DFT results

Y₂Ni₃ (space group Fdd2, orthorhombic) by DFT (r2SCAN) -> optical reflectivity R at 450 nm 53 %, optical reflectivity R at 550 nm 56 %, optical reflectivity R at 633 nm 59 %, optical reflectivity R at 650 nm 59 %
VMoCo₆ (space group P4/mmm, tetragonal) by DFT (r2SCAN) -> optical reflectivity R at 450 nm 67 %, optical reflectivity R at 550 nm 69 %, optical reflectivity R at 633 nm 69 %, optical reflectivity R at 650 nm 69 %
AgInTiTe3 (space group P21/m) by r2SCAN+rVV10 -> optical reflectivity R at 450 nm 43 %, optical reflectivity R at 550 nm 46 %, optical reflectivity R at 633 nm 48 %, optical reflectivity R at 650 nm 47 %
Pd₂Ag₃Au₆ (space group C2/m, monoclinic) by DFT (r2SCAN) -> optical reflectivity R at 450 nm 50 %, optical reflectivity R at 550 nm 57 %, optical reflectivity R at 633 nm 64 %, optical reflectivity R at 650 nm 66 %
TaCoAl (space group P6̄2m, hexagonal) by DFT (r2SCAN) -> optical reflectivity R at 450 nm 55 %, optical reflectivity R at 550 nm 54 %, optical reflectivity R at 633 nm 57 %, optical reflectivity R at 650 nm 59 %
SrLa2Ir9 (space group R-3m) by DFT (r2SCAN) -> optical reflectivity R at 450 nm 59 %, optical reflectivity R at 550 nm 61 %, optical reflectivity R at 633 nm 64 %, optical reflectivity R at 650 nm 65 %
Ca₁₂Ag₆Sn (space group Im3̄, cubic) by DFT (r2SCAN) -> optical reflectivity R at 450 nm 60 %, optical reflectivity R at 550 nm 61 %, optical reflectivity R at 633 nm 59 %, optical reflectivity R at 650 nm 60 %
SrRhAl₅ (space group P4/mmm, tetragonal) by DFT (r2SCAN) -> optical reflectivity R at 450 nm 57 %, optical reflectivity R at 550 nm 58 %, optical reflectivity R at 633 nm 58 %, optical reflectivity R at 650 nm 57 %
V6SiP (space group Pm-3) by DFT (r2SCAN) -> optical reflectivity R at 450 nm 60 %, optical reflectivity R at 550 nm 61 %, optical reflectivity R at 633 nm 60 %, optical reflectivity R at 650 nm 59 %
Sr₄Pd₄Al (space group P4₂/n, tetragonal) by DFT (r2SCAN) -> optical reflectivity R at 450 nm 43 %, optical reflectivity R at 550 nm 51 %, optical reflectivity R at 633 nm 59 %, optical reflectivity R at 650 nm 58 %
Zr₃Sn (space group Cmcm, orthorhombic) by DFT (r2SCAN) -> optical reflectivity R at 450 nm 50 %, optical reflectivity R at 550 nm 53 %, optical reflectivity R at 633 nm 54 %, optical reflectivity R at 650 nm 54 %
Ta₆NbMo₂ (space group C2/m, monoclinic) by DFT (r2SCAN) -> optical reflectivity R at 450 nm 52 %, optical reflectivity R at 550 nm 52 %, optical reflectivity R at 633 nm 54 %, optical reflectivity R at 650 nm 55 %